According to DFT (PBEsol), ordered TaMo$_{0.5}$W$_{0.5}$N [P4mm] (1 + 1 superlattice) has a DOS near E$_{F}$ (about ±0.4 eV) of 0.272 states/eV per atom. According to rev-vdW-DF2, neutral interstitial N in PdBiSe [P3m1] (27-atom cell) has a DOS near E$_{F}$ (about ±0.4 eV) of 0.460 states/eV per atom. According to hybrid DFT (HSE06), a Ni-on-Co substitution in TaNbRu$_{5}$Co [P4/mmm] (1 in 4) has a DOS near E$_{F}$ (about ±0.4 eV) of 0.812 states/eV per atom. At the hybrid DFT (HSE06) level, Au substituting for Pd in MgPtPd2 [P4/mmm] (1 in 16) shows a DOS near E$_{F}$ (about ±0.4 eV) of 0.573 states/eV per atom. According to HISS, a Ta-on-Nb substitution in NbMo$_{7}$ [R$\bar{3}$m] (1 in 4) has a DOS near E$_{F}$ (about ±0.4 eV) of 0.371 states/eV per atom. At the DFT (r2SCAN) level, LaAg5Zn7 [C2] shows a DOS near E$_{F}$ (about ±0.4 eV) of 0.438 states/eV per atom. At the DFT (PBEsol) level, ZrGe$_{2}$ [Cmcm] shows a DOS near E$_{F}$ (about ±0.4 eV) of 0.287 states/eV per atom. According to hybrid DFT (HSE06), ordered Ta$_{0.5}$Nb$_{0.5}$Pd [Pccm] (2 + 2 superlattice) has a DOS near E$_{F}$ (about ±0.4 eV) of 0.512 states/eV per atom. At the DFT-LDA level, Hf$_{2}$IrPdSi$_{2}$ [Pmc2$_{1}$] (1 + 1 superlattice) shows a DOS near E$_{F}$ (about ±0.4 eV) of 0.517 states/eV per atom. At the r2SCAN+SOC level, Hf$_{5}$Pt$_{3}$ [I4/mcm] shows a DOS near E$_{F}$ (about ±0.4 eV) of 0.935 states/eV per atom. At the DFT (r2SCAN) level, a neutral vacant O site (next to 2 Rh) in Ba$_{4}$RhO$_{6}$ [I4/mmm] (33-atom cell) shows a DOS near E$_{F}$ (about ±0.4 eV) of 0.376 states/eV per atom. According to DFT-LDA, ZrSnS$_{4}$ [Cm] has a DOS near E$_{F}$ (about ±0.4 eV) of 0.200 states/eV per atom. According to HISS, FeCo2In4 [I4/mmm] has a DOS near E$_{F}$ (about ±0.4 eV) of 0.260 states/eV per atom, a spin polarisation of the electronic states near the Fermi level of -0.34 % and a highest spin moment of any atom of 2.984 Bohr magnetons. According to LAK, C$_{18}$H$_{12}$AgS$_{12}$ [P$\bar{1}$] has a DOS near E$_{F}$ (about ±0.4 eV) of 0.132 states/eV per atom. At the DFT (r2SCAN) level, Hf substituting for Cu in La2Cu2O5 [Pbam] (1 in 8) shows a DOS near E$_{F}$ (about ±0.4 eV) of 0.204 states/eV per atom. At the DFT (PBEsol) level, a neutral Ni vacancy in Pt4Ni3 [R3] (28-atom cell) shows a DOS near E$_{F}$ (about ±0.4 eV) of 1.479 states/eV per atom, a spin polarisation of the electronic states near the Fermi level of -32.42 %, a net spin magnetization integrated over the cell of 12.01 Bohr magnetons and a highest spin moment of any atom of 0.749 Bohr magnetons.